At the r²SCAN+rVV10 with HSE06 band edges level, the Ca$_{3}$PN(110)/CuInS$_{2}$(110) heterojunction shows a valence offset (film less substrate) of 0.618 eV and a conduction offset (film less substrate) of 1.05 eV.

At the r²SCAN+rVV10 with HSE06 band edges level, the Si(110)/cubic GaN(110) heterojunction shows a valence offset (film less substrate) of 1.83 eV and a conduction offset (film less substrate) of -0.06 eV. In the lab, the interface of GaN with Si shows a valence band offset of 1.8 eV (in size) and a conduction band offset of 0.5 eV (in size).

At the r²SCAN+rVV10 with HSE06 band edges level, the NaAlF$_{4}$(010)/PbSe(110) heterojunction shows a valence offset (film less substrate) of -5.43 eV and a conduction offset (film less substrate) of 3.56 eV.

According to r²SCAN+rVV10 with HSE06 band edges, the TiO$_{2}$(110) (P4$_{2}$/mnm)/ZrSiO$_{4}$(100) heterojunction has a valence offset (film less substrate) of 1.35 eV and a conduction offset (film less substrate) of -1.76 eV.